DFT results

Compound, Symmetry, Case, Theory, Remark, Result, measured
KAu5P2, R3m, -, r2SCAN, -, crystal density 7.82 g/cm^3; energy relative to competing phases 181 meV atom⁻¹; cohesive energy 3.17 eV atom⁻¹; total density of states (TDOS) at EF 0.09 per eV per atom, -
pyrite-type RhTe2, -, -, PBEsol, -, mean density of states in a window of roughly ±0.4 eV centred on EF 0.616 states/eV per atom; GH 57.43 GPa; VRH-averaged elastic modulus E 147.5 GPa; single-crystal elastic constant C11 209.8 GPa; single-crystal elastic constant C12 65.56 GPa; single-crystal elastic constant C44 49.28 GPa, -
cubic GaSb, -, -, PBEsol, -, aggregate compressional wave velocity VP 4.069 km s⁻¹; polycrystalline shear wave velocity 2.342 km s⁻¹; elastic-constant Debye temperature TD 253.3 K, "longitudinal speed of sound = 4.3 km/s, transverse speed of sound = 2.52 km/s, Debye temperature = 269 K (cubic, 300 K)"
rock-salt ScAs, -, -, LDA, -, mean density of states in a window of roughly ±0.4 eV centred on EF 0.154 states/eV per atom; GH 60.10 GPa; VRH-averaged elastic modulus E 150.0 GPa; single-crystal elastic constant C11 228.3 GPa; single-crystal elastic constant C12 34.59 GPa; single-crystal elastic constant C44 43.22 GPa, -
HfIr2Be2, I4/mmm, -, r2SCAN, -, magnetic moment 0.00 Bohr magnetons per atom, -
KAgFeSe2, #119, -, r2SCAN, -, maximum local magnetic moment 3.35 μB; saturation magnetisation μ_0M_s 0.00 T; energy gain of the FM state over the most stable alternative spin configuration -10 meV per magnetic atom, -
Ag3CrClO4, #129, -, PBE, -, crystal density 5.30 g/cm^3; energy relative to competing phases 2 meV atom⁻¹; cohesive energy 3.79 eV atom⁻¹, -
VZrTi2N2, #38, -, PET-OMAD-S (machine-learned potential), without LO-TO splitting, top zone-centre optical mode 634 cm⁻¹, -
TcMn2, #63, -, r2SCAN, -, crystal density 8.22 g/cm^3; cohesive energy 4.24 eV atom⁻¹; total density of states (TDOS) at EF 0.606 per eV per atom, -
MgScO(BO3), C2/m, -, PBE, -, crystal density 3.23 g/cm^3; cohesive energy 6.39 eV atom⁻¹, "MgScO(BO3) (warwickite, Pnma): density = 3.325 g/cm³ (X-ray diffraction)"
SrSnP, P4/nmm, -, RPBE, doubtful: it includes the strain energy of another functional's geometry, formation energy -0.79 eV atom⁻¹, -
SrAl3, #194, -, "a learned potential, on a structure that the potential relaxed and DFT didn't", -, "MLIP-relaxed volume (no DFT relaxation) 23.64 Å3/atom; ΔEf with both energy and relaxation from an ML potential instead of DFT -0.177 eV atom⁻¹; machine-learned force field energy above the hull of competing phases (MLFF-optimised geometry, not optimised by DFT) 102 meV atom⁻¹", -
Hf2Se3S3, #6, "2D sheet, 3-layer", PBE+D3(BJ), -, cleavage energy Ecl 0.44 J/m2, -
P5S, #44, -, r2SCAN, -, formation energy -0.02 eV atom⁻¹, -
InB3N4, #215, -, r2SCAN, -, calculated min. direct gap 3.865 eV, -
KAlGe3O8, P42/m, -, r2SCAN+rVV10, -, G-modulus 74 GPa; tensile modulus 196 GPa, -
"AlN: AlN with 1 Ge added, and 1 Al and 2 N removed, in charge state −1, structure 99be36", -, -, r2SCAN, -, E − E_start -1.68 eV, -
PbSiTeO6, #149, -, HSE06, -, average volume per atom 13.1 Å3/atom, -
CsLiZnS2, #119, -, DD-RSH-CAM with spin-orbit coupling, -, calculated difference between the lowest direct and fundamental band gaps (E_dir − Eg) in DD-RSH-CAM 0.00 eV, -
LiMg4Sb3, #166, -, HSE06, -, calculated min. direct gap 1.76 eV, -
Na3CrCl6, #163, -, r2SCAN+U, -, crystal density 2.30 g/cm^3; energy relative to competing phases 2 meV atom⁻¹, -
face-centered cubic Sn, -, "neutral single vacancy, cell size N_atoms = 27", r2SCAN, doubtful, mean density of states in a window of roughly ±0.4 eV centred on EF 0.570 states/eV per atom, -
SrMgTaN3, #9, -, "r2SCAN, of the electrons alone, at long wavelengths", -, optical refractive index 2.219; n_max − n_min 0.071, -
Mg2P2Se6, #162, -, "r2SCAN+rVV10, with polar phonons by Feynman's polaron", -, mp* (large electron polaron) 0.636 m_0; hole large-polaron effective mass 0.815 m_0, -
Ta2CP, P63/mmc, -, r2SCAN, -, K0 252 GPa, -
NaLiTa2O6, R3, -, PBEsol, -, total (electronic + ionic) dielectric constant 48.5, -
Ge2AsP3, #62, "temperature: 300, bands: hse06, carriers: holes, doping: 19", phonons at Γ and the response to a field (r2SCAN), -, "relative permittivity εr (static, AMSET input) 9.5; polar phonon effective energy ħω_eff 35 meV", -
rorisite (CaFCl), #129, (001) in-plane biaxial strain of +3%, HSE06@PBE, -, calculated min. direct gap 7.365 eV, -
CaPd2As2, I4/mmm, compare: mixture, PBEsol, -, volume calculated with the PBEsol functional 18.55 Å3/atom; E_f (PBEsol) -0.767 eV atom⁻¹, -
MnVO3-I, -, element: V, PBEsol+U+V (U and V by linear response), -, highest PBEsol+U+V on-site magnetic moment 4.12 μB, -
BaYCuFeO5, #129, -, r2SCAN, -, crystal density 6.19 g/cm^3; energy relative to competing phases -3 meV atom⁻¹; cohesive energy 5.65 eV atom⁻¹, -
Li2SrSiTe4, #121, -, r2SCAN+rVV10, -, average volume per atom 29.6 Å3/atom, -